Computed values

1. Au5Y2Zn3 [Cmc2_1]: r2SCAN meta-GGA average Bader volume per Y atom 15.0 Å³, average Bader volume per Au atom 23.9 Å³, average Bader volume per Zn atom 13.6 Å³
2. Li2S8TiZn5 [P-4], (1 0 3) surface: r2SCAN meta-GGA surface formation energy 0.58 J/m²
3. PbTe2 [Pa-3]: r2SCAN+rVV10 Pb-projected mean phonon frequency 57 1/cm, Te-projected mean phonon frequency 85 1/cm
4. La4Ni3Pt [Pmm2]: r2SCAN meta-GGA minimum Ni–Ni interatomic distance 2.70 Å, minimum nickel–platinum bond distance d_min 2.87 Å, minimum lanthanum–nickel bond distance d_min 2.92 Å, minimum lanthanum–platinum bond distance d_min 3.01 Å
5. Au2In5Sr [C2/m]: DFT (PBEsol) (remark: without LO-TO splitting) top zone-centre optical mode 165 1/cm
6. Al7As6GaP2 [Pm]: LAK (remark: doubtful) CBM effective mass 0.36 m_0
7. C9H18Cl2N6OS [P-1]: r2SCAN+rVV10 formation enthalpy -0.26 eV/atom
8. Ga2LaPtZn [Imm2]: r2SCAN meta-GGA mean net atomic charge of La from Bader analysis 1.61 e, mean net atomic charge of Pt from Bader analysis -1.45 e, mean net atomic charge of Zn from Bader analysis 0.10 e, mean net atomic charge of Ga from Bader analysis -0.13 e
9. Se5Ta [Cmcm], (100) in-plane biaxial strain of -1%: r2SCAN+D3(BJ) maximum distance from Ta to its first-shell neighbors 2.674 Å, ε_zz (z normal to the (100) plane) 0.412 %
10. amorphous Ge46Te41Se13: r2SCAN+rVV10 (remark: a learned potential made the glass; its conductivities tend to be high) Cahill–Pohl κ_min at 300 K 0.30 W/m-K, high-temperature limit of the Cahill-Pohl minimum thermal conductivity 0.30 W/m-K, v_L 2.53 km/s, transverse sound velocity 1.38 km/s
11. Co2Zr2TaN5 [P21/m]: r2SCAN meta-GGA formation enthalpy -1.10 eV/atom
12. double perovskite Ca2MgO6Te, conduction electrons: r2SCAN + spin-orbit coupling Seebeck coefficient S at T = 600 K and doping concentration 1e+18 cm⁻³ -515 uV/K, Seebeck coefficient S at T = 600 K and doping concentration 1e+19 cm⁻³ -319 uV/K, Seebeck coefficient S at T = 600 K and doping concentration 1e+20 cm⁻³ -141 uV/K, Seebeck coefficient S at T = 600 K and doping concentration 1e+21 cm⁻³ -39 uV/K